Computed values

Y$_{2}$NiPdO$_{6}$ (yttrium nickel palladium oxide) (P2$_{1}$/c, #14)
functional: r²SCAN+U
volume of the unit cell (Z = 2): 226.2 Å³